r2SCAN run on ThAu2 (P6/mmm, No. 191) finished: phonon energy ħω below which 50% of the resistivity ρ(77 K) arises = 8.6 meV
r2SCAN run on Y3Mg7Ru (P6_3/mmc, No. 194) finished: phonon energy ħω below which 50% of the resistivity ρ(77 K) arises = 13 meV
PBEsol+SOC run on BaAuAl2 (Cmcm) finished: phonon energy ħω below which 50% of the resistivity ρ(77 K) arises = 10 meV
r2SCAN run on NaBa2O (Cmme) finished: phonon energy ħω below which 50% of the resistivity ρ(77 K) arises = 8.5 meV
r2SCAN run on Zr8C5N3 (R-3m) finished: phonon energy ħω below which 50% of the resistivity ρ(77 K) arises = 23 meV
PBEsol+SOC run on HfZrC2 (P4/mmm) finished: phonon energy ħω below which 50% of the resistivity ρ(77 K) arises = 18 meV
r2SCAN run on YNi6Si4 (P-6m2, No. 187) finished: phonon energy ħω below which 50% of the resistivity ρ(77 K) arises = 18 meV
PBEsol+SOC run on HfCu2P2 (P-3m1, No. 164) finished: phonon energy ħω below which 50% of the resistivity ρ(77 K) arises = 14 meV
r2SCAN run on ZrTiAs (I4/mmm) finished: phonon energy ħω below which 50% of the resistivity ρ(77 K) arises = 19 meV